Calculations on AuSbAs2 [C2/m, no. 12] with r²SCAN yield a cell volume V of 180.2 Å³ and a number of atoms in the cell of 8.
With r²SCAN, we obtain for Pd2PtCu [Cmmm, no. 65] a volume of the conventional unit cell of 114.1 Å³ and a number of atoms in the cell of 8.
Calculations on CsPS3 [R3, no. 146] with r2SCAN+rVV10 yield a unit cell volume (hexagonal axes, Z = 9) of 1439 Å³ and a volume per atom of 31.97 Å³.
With GGA-PBEsol, we obtain for PdBi [P21/c] a conventional cell volume (Z = 8) of 332.8 Å³ and a volume per atom of 20.80 Å³.
With MACE-MPA-0 (machine-learned potential), we obtain for TiNb2Cr [P4/mmm] a unit cell volume of 65.23 Å³ and a number of atoms in the cell of 4.
With r2SCAN+D3(BJ), we obtain for ordered Sn0.5Si0.5S0.5Se1.5 [P2_1/m, no. 11] a unit-cell volume (12 atoms) of 278.8 Å³.
Calculations on TiSn4S9Se [Cm, no. 8] with r2SCAN+rVV10 yield a conventional cell volume (30 atoms) of 683.9 Å³.
With GGA-PBE, we obtain for Zn2SSe [P3m1] a conventional cell volume of 87.52 Å³, a number of formula units Z of 1 and a volume per atom of 21.88 Å³.